Simulation summary

r²SCAN+rVV10 run on ZnSn₂SiO₅ (P1̄) finished: conventional cell volume (Z = 2) = 279.2 Å³, volume per atom = 15.51 Å³
WC run on Ta₂O₅ (Pmmn) finished: cell volume V = 192.9 Å³, number of formula units Z = 2
r2SCAN meta-GGA run on KBaNiGe (Cmcm) finished: unit cell volume = 619.8 Å³, number of formula units Z = 4
r²SCAN+rVV10 run on YH₂Br (P3̄m1) finished: unit-cell volume (8 atoms) = 125.0 Å³
r²SCAN+rVV10 run on Ba2ZnAs2 (Ibam) finished: cell volume (20 atoms) = 604.6 Å³
r2SCAN meta-GGA run on TiGe₄O₁₀ (P1̄) finished: volume of the conventional unit cell = 286.2 Å³, number of formula units Z = 2
SCAN+rVV10 run on InB₄N₅ (Imm2) finished: cell volume V = 146.2 Å³, number of formula units Z = 2, volume per atom = 7.311 Å³
r2SCAN meta-GGA run on Hf₂Ni₃Si (P6₃/mmc) finished: cell volume V (12 atoms) = 164.2 Å³, volume per atom = 13.68 Å³
HSE06 hybrid DFT run on CsMn₄AsS₃ (Cmcm) finished: unit cell volume = 1084 Å³, number of atoms in the cell = 36
TM run on Hf₂BSe (R3m) finished: cell volume V (hexagonal axes, Z = 3) = 198.5 Å³
GAM run on SrPdAs (P6₃/mmc) finished: volume of the unit cell (6 atoms) = 151.6 Å³, volume per atom = 25.27 Å³
r²SCAN+rVV10 run on AlBN2 (Cm) finished: unit cell volume = 71.43 Å³, number of atoms in the cell = 8